DFT results

* cadmium tin phosphide (110) [I-42d] on an AlGaAs2(112) [P-4m2] [zincblende (110)] substrate, lattice match 3: HSE06 hybrid DFT (remark: not checked against measurements) VBO (CdSnP2 − AlGaAs2) -0.06 eV, CBO (CdSnP2 − AlGaAs2) -0.62 eV
* KDyS2(10-14) [R-3m] on a RbTmS2(10-14) [R-3m] substrate: r2SCAN+rVV10 with HSE06 band edges (remark: 4f levels left out) VBO (KDyS2 − RbTmS2) -0.106 eV, CBO (KDyS2 − RbTmS2) -0.127 eV
* zirconium disulfide (0001) [P-3m1] on a Ga3PO7(11-20) [R3m] substrate: r2SCAN+rVV10 with HSE06 band edges VBO (ZrS2 − Ga3PO7) 2.36 eV, CBO (ZrS2 − Ga3PO7) -1.44 eV
* silver gallium selenide (101) [I-42d] on a barium stannate (110) [Pm-3m] substrate: r2SCAN+rVV10 with HSE06 band edges VBO (AgGaSe2 − BaSnO3) 2.59 eV, CBO (AgGaSe2 − BaSnO3) 1.39 eV
* RbLaO2(10-14) [R-3m] on a lanthanum oxyfluoride (101) [P4/nmm] substrate: r2SCAN+rVV10 with HSE06 band edges VBO (RbLaO2 − LaOF) 0.941 eV, CBO (RbLaO2 − LaOF) -0.707 eV
* P3121 Te(10-10) on P63/mmc YCuO2(11-20): r2SCAN+rVV10 with HSE06 band edges VBO (Te − YCuO2) 0.724 eV, CBO (Te − YCuO2) -2.79 eV
* Na3AgO2(110) [Ibam] on a Mg2NF(001) [I4_1/amd] substrate: r2SCAN+rVV10 with HSE06 band edges VBO (Na3AgO2 − Mg2NF) 0.83 eV, CBO (Na3AgO2 − Mg2NF) -0.54 eV
* hafnium oxide (101) [P4_2/nmc] on an Y3TaO7(110) [C222_1] substrate: r2SCAN+rVV10 with HSE06 band edges VBO (HfO2 − Y3TaO7) -0.33 eV, CBO (HfO2 − Y3TaO7) 0.91 eV
* zinc hexafluorostannate (01-12) [R-3] on a molybdenum disulfide (0001) [P6_3/mmc] substrate: r2SCAN+rVV10 with HSE06 band edges VBO (ZnSnF6 − MoS2) -6.13 eV, CBO (ZnSnF6 − MoS2) -1.25 eV
* F-43m CdTe(100) on P-4m2 HgCdTe2(001) [zincblende (100)]: r2SCAN+rVV10 with dielectric-dependent hybrid r2SCAN band edges (remark: not checked against measurements) VBO (CdTe − HgCdTe2) -0.34 eV, CBO (CdTe − HgCdTe2) 0.77 eV
* aluminum phosphide (110) [F-43m] on a lithium fluoride (100) [Fm-3m] substrate: r2SCAN+rVV10 with HSE06 band edges VBO (AlP − LiF) 5.90 eV, CBO (AlP − LiF) -3.68 eV
* SiGe(110) [F-43m] on an aluminum phosphide (110) [F-43m] substrate: r2SCAN+rVV10 with dielectric-dependent hybrid r2SCAN band edges (remark: not checked against measurements) VBO (SiGe − AlP) 1.74 eV
* Ba2ZnN2(001) [I4/mmm] on a bismuth indate (110) [Pna2_1] substrate: r2SCAN+rVV10 with HSE06 band edges VBO (Ba2ZnN2 − BiInO3) 1.52 eV
* P-4m2 InGaSb2(112) [zincblende (110)] on Fddd Sc2S3(001): r2SCAN+rVV10 with HSE06 band edges VBO (InGaSb2 − Sc2S3) 1.44 eV, CBO (InGaSb2 − Sc2S3) -0.384 eV
* zinc cyanamide (110) [I-42d] on a magnesium selenide (100) [Fm-3m] substrate: r2SCAN+rVV10 with HSE06 band edges VBO (ZnCN2 − MgSe) -1.31 eV, CBO (ZnCN2 − MgSe) 1.07 eV
* barium titanate (11-20) [R3m] on a calcium chromate (101) [I4_1/amd] substrate, lattice match 2: r2SCAN+rVV10 with HSE06 band edges VBO (BaTiO3 − CaCrO4) 1.86 eV, CBO (BaTiO3 − CaCrO4) 1.97 eV
* boron phosphide (110) [F-43m] on a barium magnesium fluoride (010) [Cmc2_1] substrate: r2SCAN+rVV10 with HSE06 band edges VBO (BP − BaMgF4) 5.31 eV, CBO (BP − BaMgF4) -2.20 eV
* F-43m ZnTe(110) on P4/nmm BaHI(001): r2SCAN+rVV10 with HSE06 band edges VBO (ZnTe − BaHI) 0.797 eV, CBO (ZnTe − BaHI) -0.662 eV
* BaHfN2(001) [P4/nmm] on a CuPN2(101) [I-42d] substrate: r2SCAN+rVV10 with HSE06 band edges VBO (BaHfN2 − CuPN2) 0.78 eV, CBO (BaHfN2 − CuPN2) -0.37 eV
* cadmium tin arsenide (100) [I-42d] on a zinc telluride (100) [F-43m] substrate, lattice match 2: r2SCAN+rVV10 with HSE06 band edges (remark: not checked against measurements) VBO (CdSnAs2 − ZnTe) 0.53 eV, CBO (CdSnAs2 − ZnTe) -1.32 eV
* Fm-3m CaO(100) on R-3m Al4C3(0001): r2SCAN+rVV10 with HSE06 band edges VBO (CaO − Al4C3) -1.93 eV, CBO (CaO − Al4C3) 1.24 eV
* P63mc InN(11-20) on Cmc21 BaMgF4(010): r2SCAN+rVV10 with HSE06 band edges VBO (InN − BaMgF4) 4.51 eV, CBO (InN − BaMgF4) -4.27 eV
* P63mc InN(11-20) on F-43m SiGe(110): r2SCAN+rVV10 with HSE06 band edges VBO (InN − SiGe) -1.58 eV, CBO (InN − SiGe) -1.90 eV
* zirconia(100) [P4_2/nmc] on an indium(I) bromide (110) [Cmcm] substrate: r2SCAN+rVV10 with HSE06 band edges VBO (ZrO2 − InBr) -2.97 eV, CBO (ZrO2 − InBr) 1.41 eV
* copper indium telluride (110) [I-42d] on a cuprous oxide (110) [Pn-3m] substrate: r2SCAN+rVV10 with HSE06 band edges VBO (CuInTe2 − Cu2O) 0.514 eV, CBO (CuInTe2 − Cu2O) -0.606 eV
* silver aluminum telluride (101) [I-42d] on an antimony trisulfide (100) [Pnma] substrate: r2SCAN+rVV10 with HSE06 band edges VBO (AgAlTe2 − Sb2S3) 0.695 eV, CBO (AgAlTe2 − Sb2S3) 0.873 eV
* Ag2BaS2(0001) [P-3m1] on a Sr3GaN3(0001) [P6_3/m] substrate: r2SCAN+rVV10 with HSE06 band edges VBO (Ag2BaS2 − Sr3GaN3) -0.447 eV, CBO (Ag2BaS2 − Sr3GaN3) 0.118 eV
* Ba2NF(01-12) [R-3m] on a gadolinium tantalate (010) [P2/c] substrate, lattice match 2: r2SCAN+rVV10 with HSE06 band edges (remark: 4f levels left out) VBO (Ba2NF − GdTaO4) 4.58 eV, CBO (Ba2NF − GdTaO4) 0.820 eV
* Fm-3m MgO(100) on F-43m AlSb(110): r2SCAN+rVV10 with HSE06 band edges VBO (MgO − AlSb) -3.38 eV, CBO (MgO − AlSb) 1.76 eV
* Bi2Al4O9(010) [Pbam] on a copper gallium diselenide (110) [I-42d] substrate: r2SCAN+rVV10 with HSE06 band edges VBO (Bi2Al4O9 − CuGaSe2) -2.91 eV, CBO (Bi2Al4O9 − CuGaSe2) -0.410 eV
* zinc silicon arsenide (100) [I-42d] on a Si3Ge(110) [P-4m2] [diamond structure (100)] substrate, lattice match 2: r2SCAN+rVV10 with dielectric-dependent hybrid r2SCAN band edges (remark: not checked against measurements) VBO (ZnSiAs2 − Si3Ge) -0.02 eV, CBO (ZnSiAs2 − Si3Ge) 0.95 eV
* Fm-3m KF(100) on I4/mmm Bi2O2Se(101): r2SCAN+rVV10 with HSE06 band edges VBO (KF − Bi2O2Se) -3.73 eV, CBO (KF − Bi2O2Se) 3.72 eV